compound & space group & theory & remark & result \\
\hline
hexagonal Zr$_5$CuSn$_3$ & P6$_3$/mcm & r2SCAN+rVV10 & - & unit-cell volume 376.7 Å³; number of atoms in the cell 18; volume per atom 20.93 Å³ \\
tetragonal Zn$_4$BiTeSBr & I$\bar{4}$m2 & r2SCAN+SOC & - & cell volume 373.5 Å³; number of atoms in the cell 16; volume per atom 23.34 Å³ \\
monoclinic Pb$_3$Ti$_2$SnO$_9$ & Pm & r²SCAN & - & unit cell volume 196.0 Å³; number of atoms in the cell 15; volume per atom 13.07 Å³ \\
La2RhPt4Si3 & Ibam & r²SCAN & - & cell volume V 738.0 Å³; number of formula units Z 4; volume per atom 18.45 Å³ \\
Cs2NpBr6 & Fm-3m & r²SCAN & not the ground state & unit cell volume (Z = 4) 1395 Å³; volume per atom 38.75 Å³ \\
Zr2Ir3Cd2 & R-3m & mBEEF & - & unit cell volume (hexagonal axes, 21 atoms) 388.8 Å³ \\
cubic LiFeF$_3$ & P2$_1$3 & PBEsol & - & volume of the conventional unit cell 214.5 Å³; number of atoms in the cell 20 \\
orthorhombic KAu$_2$AsSe$_4$ & I222 & r²SCAN & doubtful: two programs disagree under PBEsol & cell volume V 471.1 Å³; number of formula units Z 2 \\